Simulation summary

Within r2SCAN+D3(BJ)-ATM, rhombohedral Ag3ScCl6 (space group #148) (remark: doubtful) is found to have an orientationally averaged effective hole mass (harmonic average) of 1.136 m_e.
monoclinic Na4SiGeO6 (space group #8) (periodic 2/2 multilayer) was studied in DFT-LDA, where its orientationally averaged effective hole mass (harmonic average) equals 4.103 m_e.
Within GGA-PBEsol, rhombohedral CsLuCl2Br2 (space group #160) (1 GPa) is found to have an orientationally averaged effective hole mass (harmonic average) of 1.841 m_e.
Within r²SCAN, orthorhombic SrCaGeO4 (space group #63) (remark: doubtful) is found to have an orientationally averaged effective hole mass (harmonic average) of 1.337 m_e.
Within r²SCAN, cubic Sr6ZrO8 (space group #225) (remark: doubtful) is found to have an orientationally averaged effective hole mass (harmonic average) of 1.375 m_e.
Al4PAs2Sb (space group I-4) was studied in TM, where its orientationally averaged effective hole mass (harmonic average) equals 0.281 m_e.
Within TM, trigonal Tl3ClBr2 (space group #164) (remark: doubtful) is found to have an orientationally averaged effective hole mass (harmonic average) of 0.409 m_e.
monoclinic Hf2SnPtS8 (space group #12) was studied in GLLB-SC (remark: doubtful), where its orientationally averaged effective hole mass (harmonic average) equals 0.764 m_e.
trigonal KGeO6I (space group #149) was studied in WC (remark: doubtful), where its orientationally averaged effective hole mass (harmonic average) equals 6.258 m_e.
rhombohedral ScYS3 (space group #161) was studied in r²SCAN, where its orientationally averaged effective hole mass (harmonic average) equals 0.569 m_e.
Within GGA-PBEsol, trigonal CaZrWO6 (space group #149) (remark: doubtful) is found to have an orientationally averaged effective hole mass (harmonic average) of 3.947 m_e.
Within GAM, orthorhombic Li3Y3Pd2PtSi3 (space group #44) (remark: doubtful: the gap is so narrow that the bands may be inverted) is found to have an orientationally averaged effective hole mass (harmonic average) of 0.239 m_e.
tetragonal HgCd2S2Se (space group #119) was studied in GGA-PBEsol (remark: doubtful: the gap is so narrow that the bands may be inverted), where its orientationally averaged effective hole mass (harmonic average) equals 0.094 m_e.
Within DFT-LDA, Ga2Al2NP3 (space group Cm) (remark: doubtful: the gap is so narrow that the bands may be inverted) is found to have an orientationally averaged effective hole mass (harmonic average) of 0.249 m_e.
YAuSnS3 (space group Cmcm) (+0.75% biaxial strain in the (001) plane) was studied in GGA-PBEsol, where its orientationally averaged effective hole mass (harmonic average) equals 0.340 m_e, its ΔE vs. the undeformed cell equals 0.591 meV per atom and its average in-plane normal stress (+ tensile, − compressive) equals 0.600 GPa.
Sr2MgCl6 (space group C2/m) was studied in rev-vdW-DF2 (remark: doubtful), where its orientationally averaged effective hole mass (harmonic average) equals 2.201 m_e.
monoclinic SnF4 (space group #15) (3 GPa) was studied in r2SCAN+D3(BJ) (remark: doubtful), where its orientationally averaged effective hole mass (harmonic average) equals 2.580 m_e.
monoclinic Si4H8N2S2 (space group #15) was studied in rVV10, where its orientationally averaged effective hole mass (harmonic average) equals 4.699 m_e.
Within MGGAC, Na2LaYSe4 (space group P2/m) is found to have an orientationally averaged effective hole mass (harmonic average) of 0.768 m_e.
hexagonal Bi2Si3S9 (space group #176) was studied in TASK, where its orientationally averaged effective hole mass (harmonic average) equals 3.346 m_e.
Within GGA-PBEsol, cubic LiHfIrSn (space group #216) is found to have an orientationally averaged effective hole mass (harmonic average) of 0.636 m_e, a Voigt–Reuss–Hill shear modulus of 81.25 GPa, an E_Hill of 207.8 GPa, a c11 of 225.2 GPa and a c12 of 122.5 GPa.
Within GGA-PBEsol, monoclinic Na2LiNb3O6 (space group #8) is found to have an orientationally averaged effective hole mass (harmonic average) of 0.688 m_e, a Voigt–Reuss–Hill shear modulus of 89.60 GPa, an E_Hill of 223.3 GPa, a frequency of the highest optical mode at Γ in the computed cell of 631.4 cm-1, an alloy formation enthalpy from the R3m parent compounds LiNbO2 and NaNbO2 of 19.11 meV per atom and a Voigt-Reuss-Hill Poisson ratio ν_VRH of 0.246.
Within r2SCAN+D4, MgZn4Te5 (space group I-4) is found to have an orientationally averaged effective hole mass (harmonic average) of 0.268 m_e.
Within mBEEF, trigonal CsRbCd2P2 (space group #164) is found to have an orientationally averaged effective hole mass (harmonic average) of 0.149 m_e.
Within GGA-PBEsol, rhombohedral CsPbP (space group #160) is found to have an orientationally averaged effective hole mass (harmonic average) of 0.434 m_e.
Within PBEsol+D3(BJ), rhombohedral KNaSr2Cl6 (space group #146) ([11-20] axis strained uniaxially by +2.25%) (remark: doubtful) is found to have an orientationally averaged effective hole mass (harmonic average) of 1.666 m_e.
Within GGA-PBEsol, triclinic CaNbVO6 (space group #2) (P-1 atomic arrangement with 67% mixed pairs) (remark: doubtful) is found to have an orientationally averaged effective hole mass (harmonic average) of 2.704 m_e.
Within GGA-PBEsol, monoclinic MgZn2AsClI2 (space group #6) (remark: doubtful) is found to have an orientationally averaged effective hole mass (harmonic average) of 0.341 m_e.
Within GGA-PBEsol, orthorhombic GaAl4As4Sb (space group #44) (+1.5% biaxial (001) strain at constant perpendicular cell length) is found to have an orientationally averaged effective hole mass (harmonic average) of 0.187 m_e, a ΔE vs. the undeformed cell of 4.863 meV per atom and an average in-plane normal stress (+ tensile, − compressive) of 2.145 GPa.
tetragonal Zn2CdHgSe4 (space group #121) was studied in MS-PBEl, where its orientationally averaged effective hole mass (harmonic average) equals 0.157 m_e.
Within rVV10, C5H4N2O3S2 (space group P-1) (remark: doubtful) is found to have an orientationally averaged effective hole mass (harmonic average) of 1.866 m_e.
Mg2Cd2ZnTe5 (space group R3m) was studied in mBJ, where its orientationally averaged effective hole mass (harmonic average) equals 0.416 m_e.